Simulation summary

We ran PBEsol on tetragonal Nb₈Sn (I4/mmm) and found that its unit cell volume (Z = 2) is 322.9 Å³.

When Te3O4 (Pmmm) is calculated with MACE-MPA-0+D3(BJ) (machine-learned potential), the unit cell volume is 306.0 Å³ and the number of atoms in the cell is 14.

When hexagonal CsRbZrF₆ (P6₃mc) is calculated with r2SCAN, the unit cell volume is 347.8 Å³ and the number of formula units Z is 2.

We ran r2SCAN on SrTaCu2As3 (C2/m) and found that its unit cell volume is 633.1 Å³, its number of formula units Z is 4 and its volume per atom is 22.61 Å³.

We ran mBEEF on orthorhombic LaTe₂ (Pmmn) and found that its unit cell volume is 191.7 Å³ and its number of formula units Z is 2.

We ran r2SCAN on rhombohedral Sn₂Ge₅C (R3m) and found that its unit cell volume (hexagonal axes) is 540.9 Å³, its number of formula units Z is 3 and its volume per atom is 22.54 Å³.

When monoclinic FePd₈Cu₂ (C2/m) is calculated with PBEsol, the unit cell volume (22 atoms) is 304.4 Å³.

We ran r2SCAN on cubic KBeH₃ (Pm3̄m) and found that its unit cell volume is 46.30 Å³ and its number of atoms in the cell is 5.

We ran r2SCAN on hexagonal YSH (P6₃/mmc) and found that its unit cell volume is 91.08 Å³, its number of formula units Z is 2 and its volume per atom is 15.18 Å³.

We ran r2SCANh on monoclinic TiAl₃₅As₁₈P₁₈ (Pm) and found that its unit cell volume (72 atoms) is 1560 Å³.

We ran B3LYP on tetragonal OsAl₂ (I4/mmm) and found that its unit cell volume is 84.48 Å³ and its number of formula units Z is 2.

When CdIn2Se4 (Ama2) is calculated with PBEsol, the unit cell volume (Z = 4) is 793.3 Å³.

When monoclinic Pb₃Sn₃SeS₅ (Cm) is calculated with LDA, the unit cell volume is 606.9 Å³ and the number of atoms in the cell is 24.

We ran PBEsol on RbGeBi (P63mc) and found that its unit cell volume (Z = 2) is 211.8 Å³.

We ran PBEsol on tetragonal Au₂CuAl (P4/mmm) and found that its unit cell volume is 59.82 Å³, its number of formula units Z is 1 and its volume per atom is 14.95 Å³.

When orthorhombic Mn₃Fe₂RuNi₃Ga₃ (Imm2) is calculated with HSE06 (remark: doubtful), the unit cell volume (24 atoms) is 312.2 Å³ and the volume per atom is 13.01 Å³.

When trigonal CaIrAlO₆ (P3̄1c) is calculated with PBEsol, the unit cell volume (Z = 2) is 217.5 Å³.

We ran PBE0 on monoclinic BaAl₄Se₇ (Pc) and found that its unit cell volume is 646.1 Å³ and its number of formula units Z is 2.

When B2 CoAl (Pm3̄m) is calculated with CHGNet 0.3.0 (machine-learned potential), the unit cell volume is 23.25 Å³, the number of formula units Z is 1 and the volume per atom is 11.63 Å³.

When LiScS2 (Pmmn) is calculated with r2SCANh, the unit cell volume (8 atoms) is 144.1 Å³.

We ran PBEsol on orthorhombic Ga₂Al₂As₃P (Fmm2) and found that its unit cell volume is 708.6 Å³ and its number of formula units Z is 4.

When Ca7SnTa12O38 (R3) is calculated with r2SCANh, the unit cell volume (hexagonal axes) is 2396 Å³ and the number of formula units Z is 3.

When rhombohedral PdAl (R3̄m) is calculated with HSE06, the unit cell volume (hexagonal axes) is 85.41 Å³ and the number of formula units Z is 3.

When Sb2O2(SO4) (C2) is calculated with PBE, the unit cell volume is 321.1 Å³, the number of atoms in the cell is 18 and the volume per atom is 17.84 Å³.